First-principles data

Calculations on Al2Ca2Cu15 in No. 166 with DFT (r2SCAN) yield a ρλ figure of merit along the worst transport axis of 13.0 ×10⁻¹⁶ Ω m².

Calculations on Ba3In4Ni4 in No. 217 with DFT (r2SCAN) yield an orbital-resolved DOS at EF for Ba 5d (eV⁻¹ per Ba atom) of 0.47, an orbital-resolved DOS at EF for Ni 3d (eV⁻¹ per Ni atom) of 0.66, an orbital-resolved DOS at EF for In 5s (eV⁻¹ per In atom) of 0.045 and an orbital-resolved DOS at EF for In 5p (eV⁻¹ per In atom) of 0.60.